Q: What does HSE06 give for an interstitial titanium atom in amorphous O-Zr (33.3 at.% Zr, balance O) (remark: this method failed its lab check; a learned potential made the glass; the carrier often lies away from the defect)?
A: The CTL standard deviation across sites, (+2/0), relative to E_VBM is 0.21 eV.

Task: estimate the HSE06 result for C on O's site in amorphous Al3O3N (remark: this method failed its lab check in oxides; a learned potential made the glass).
Answer: CTL standard deviation across sites, (+2/+1), relative to E_VBM 0.23 eV, CTL standard deviation across sites, (+1/0), relative to E_VBM 0.30 eV, CTL standard deviation across sites, (0/-1), relative to E_VBM 0.61 eV, CTL standard deviation across sites, (-1/-2), relative to E_VBM 0.44 eV, CTL standard deviation across sites, (+2/0), relative to E_VBM 0.25 eV and CTL standard deviation across sites, (+1/-1), relative to E_VBM 0.43 eV

Q: What does HSE06 give for a phosphorus-on-silicon substitution in amorphous O-Si (33.3 at.% Si, balance O) (remark: this method failed its lab check; a learned potential made the glass; HSE06 spreads holes too much in silica)?
A: The CTL standard deviation across sites, (+1/0), relative to E_VBM is 0.28 eV, the CTL standard deviation across sites, (0/-1), relative to E_VBM is 0.50 eV and the CTL standard deviation across sites, (+1/-1), relative to E_VBM is 0.31 eV.

Q: What does HSE06 give for an interstitial cobalt atom in amorphous SiN (atomic ratio Si:N = 42.9:57.1) (remark: this method failed its lab check in oxides; a learned potential made the glass)?
A: The CTL standard deviation across sites, (+2/+1), relative to E_VBM is 0.38 eV and the CTL standard deviation across sites, (+1/0), relative to E_VBM is 0.37 eV.

Q: What does HSE06 give for a chlorine-on-oxygen substitution in amorphous O-Al-Mg (28.6 at.% Al and 14.3 at.% Mg, balance O) (remark: this method failed its lab check; a learned potential made the glass; the carrier often lies away from the defect)?
A: The CTL standard deviation across sites, (+1/0), relative to E_VBM is 0.31 eV, the CTL standard deviation across sites, (0/-1), relative to E_VBM is 0.58 eV and the CTL standard deviation across sites, (+1/-1), relative to E_VBM is 0.38 eV.

Q: What does HSE06 give for an interstitial copper atom in amorphous O-In (40 at.% In, balance O) (remark: this method failed its lab check; a learned potential made the glass; often metastable)?
A: The CTL standard deviation across sites, (+2/+1), relative to E_VBM is 0.22 eV.

Task: estimate the HSE06 result for an interstitial cobalt atom in amorphous O-Al-Hf (25 at.% Al and 12.5 at.% Hf, balance O) (remark: this method failed its lab check; a learned potential made the glass).
Answer: CTL standard deviation across sites, (+3/+2), relative to E_VBM 0.33 eV, CTL standard deviation across sites, (+2/+1), relative to E_VBM 0.41 eV and CTL standard deviation across sites, (+1/0), relative to E_VBM 0.49 eV

Task: estimate the HSE06 result for a bismuth-on-niobium substitution in amorphous O-Nb (28.6 at.% Nb, balance O) (remark: this method failed its lab check; a learned potential made the glass; the carrier often lies away from the defect).
Answer: CTL standard deviation across sites, (-2/-3), relative to E_VBM 0.09 eV

Task: estimate the HSE06 result for Al on La's site in amorphous La2Si2O7 (remark: this method failed its lab check; a learned potential made the glass).
Answer: CTL standard deviation across sites, (+1/0), relative to E_VBM 0.15 eV

Task: estimate the HSE06 result for an iron-on-hafnium substitution in amorphous O-Hf-Si (16.7 at.% Hf and 16.7 at.% Si, balance O) (remark: this method failed its lab check; a learned potential made the glass).
Answer: CTL standard deviation across sites, (+1/0), relative to E_VBM 0.43 eV, CTL standard deviation across sites, (0/-1), relative to E_VBM 0.32 eV, CTL standard deviation across sites, (-1/-2), relative to E_VBM 0.45 eV, CTL standard deviation across sites, (-2/-3), relative to E_VBM 0.50 eV and CTL standard deviation across sites, (+1/-1), relative to E_VBM 0.31 eV

Q: What does HSE06 give for interstitial Cu in amorphous Si2N2O (remark: this method failed its lab check in oxides; a learned potential made the glass)?
A: The CTL standard deviation across sites, (+2/+1), relative to E_VBM is 0.27 eV, the CTL standard deviation across sites, (+1/0), relative to E_VBM is 0.40 eV, the CTL standard deviation across sites, (0/-1), relative to E_VBM is 0.69 eV and the CTL standard deviation across sites, (+1/-1), relative to E_VBM is 0.51 eV.

Task: estimate the HSE06 result for an ytterbium-on-tantalum substitution in amorphous O-Ta (28.6 at.% Ta, balance O) (remark: this method failed its lab check; a learned potential made the glass).
Answer: CTL standard deviation across sites, (0/-1), relative to E_VBM 0.18 eV, CTL standard deviation across sites, (-1/-2), relative to E_VBM 0.17 eV and CTL standard deviation across sites, (0/-2), relative to E_VBM 0.12 eV

Task: estimate the HSE06 result for an interstitial platinum atom in amorphous O-Hf (33.3 at.% Hf, balance O) (remark: this method failed its lab check; a learned potential made the glass).
Answer: CTL standard deviation across sites, (+2/0), relative to E_VBM 0.15 eV